First-principles data

| Crystal | Symmetry | Theory | Result | experiment |
|---|---|---|---|---|
| VMnFe2 | F-43m | r2SCAN meta-GGA | energy above hull 63 meV/atom; cohesive energy 4.37 eV/atom; states at Fermi level 0.64 per eV per atom; unenhanced Sommerfeld coefficient 6.04 mJ/(mol K²); density 7.34 g/cm³ | - |
| tetragonal GaPt₅Sb | P4/mmm | r2SCAN meta-GGA | energy above hull 8 meV/atom; cohesive energy 5.24 eV/atom; states at Fermi level 0.15 per eV per atom; unenhanced Sommerfeld coefficient 2.45 mJ/(mol K²); density 16.49 g/cm³; formation energy with spin-orbit coupling -0.366 eV/atom | - |
| monoclinic ScY | C2/m | r2SCAN meta-GGA | energy above hull 39 meV/atom; cohesive energy 4.03 eV/atom; states at Fermi level 1.02 per eV per atom; unenhanced Sommerfeld coefficient 4.78 mJ/(mol K²); density 3.83 g/cm³ | - |
| SrAg2In2 | I4/mmm | r2SCAN meta-GGA | energy above hull 55 meV/atom; cohesive energy 2.78 eV/atom; states at Fermi level 0.43 per eV per atom; unenhanced Sommerfeld coefficient 5.10 mJ/(mol K²); density 6.83 g/cm³ | - |
| LaNi5Si2 | Immm | r2SCAN meta-GGA | energy above hull 59 meV/atom; cohesive energy 5.10 eV/atom; states at Fermi level 0.51 per eV per atom; unenhanced Sommerfeld coefficient 9.60 mJ/(mol K²); density 7.31 g/cm³ | - |
| tetragonal PdNiBaGe₂ | I-4m2 | r2SCAN meta-GGA | energy above hull 63 meV/atom; cohesive energy 4.27 eV/atom; states at Fermi level 0.55 per eV per atom; unenhanced Sommerfeld coefficient 6.50 mJ/(mol K²); density 6.93 g/cm³ | - |
| hexagonal In₃CoY₈ | P6₃mc | r2SCAN meta-GGA | energy above hull 0.0 meV/atom; cohesive energy 4.17 eV/atom; states at Fermi level 0.11 per eV per atom; unenhanced Sommerfeld coefficient 3.1 mJ/(mol K²); density 5.60 g/cm³ | - |
| Pt3ZnB | R-3m | r2SCAN meta-GGA | energy above hull 0.0 meV/atom; cohesive energy 5.37 eV/atom; states at Fermi level 0.17 per eV per atom; unenhanced Sommerfeld coefficient 2.05 mJ/(mol K²); density 15.42 g/cm³; formation energy with spin-orbit coupling -0.395 eV/atom | - |
| orthorhombic Zn₃Sc | Cmcm | r2SCAN meta-GGA | energy above hull 28 meV/atom; cohesive energy 2.44 eV/atom; states at Fermi level 0.41 per eV per atom; unenhanced Sommerfeld coefficient 3.88 mJ/(mol K²); density 6.20 g/cm³ | - |
| tetragonal CuFeHf₄ | P4/mmm | r2SCAN meta-GGA | energy above hull 70 meV/atom; cohesive energy 5.74 eV/atom; states at Fermi level 0.71 per eV per atom; unenhanced Sommerfeld coefficient 10.08 mJ/(mol K²); density 12.72 g/cm³; formation energy with spin-orbit coupling -0.078 eV/atom | - |
| orthorhombic Ir₄Mn₃V | Pmmm | r2SCAN meta-GGA | energy above hull 12 meV/atom; cohesive energy 5.85 eV/atom; states at Fermi level 0.52 per eV per atom; unenhanced Sommerfeld coefficient 9.92 mJ/(mol K²); density 14.95 g/cm³; formation energy with spin-orbit coupling -0.492 eV/atom | - |
| cubic BiBaO₃ | Fm-3m | r2SCAN meta-GGA | energy above hull 21 meV/atom; cohesive energy 4.54 eV/atom; states at Fermi level 0.03 per eV per atom; unenhanced Sommerfeld coefficient 0.40 mJ/(mol K²); density 7.84 g/cm³; formation energy with spin-orbit coupling -1.875 eV/atom | BiBaO3 (orthorhombic): density = 7.88 g/cm³ |
| ThCr2Si2-type Co₂PrSi₂ | - | r2SCAN meta-GGA | energy above hull 0.0 meV/atom; states at Fermi level 0.50 per eV per atom; unenhanced Sommerfeld coefficient 5.85 mJ/(mol K²); density 6.65 g/cm³; net moment without 4f moments 0.00 μB per formula unit | - |
| orthorhombic PdSc₃ | Immm | r2SCAN meta-GGA | energy above hull 57 meV/atom; cohesive energy 4.49 eV/atom; states at Fermi level 1.09 per eV per atom; unenhanced Sommerfeld coefficient 10.28 mJ/(mol K²); density 4.75 g/cm³ | - |
| monoclinic PuLi₃Br₈ | C2/m | r2SCAN+rVV10 | energy above hull 93 meV/atom; cohesive energy 3.15 eV/atom; states at Fermi level 0.46 per eV per atom; unenhanced Sommerfeld coefficient 13.0 mJ/(mol K²); density 4.60 g/cm³; formation energy with spin-orbit coupling -1.451 eV/atom | - |
| rhombohedral Ga₄Rh₂NiSr | R-3m | r2SCAN meta-GGA | energy above hull 72 meV/atom; cohesive energy 4.17 eV/atom; states at Fermi level 0.44 per eV per atom; unenhanced Sommerfeld coefficient 8.24 mJ/(mol K²); density 7.51 g/cm³ | - |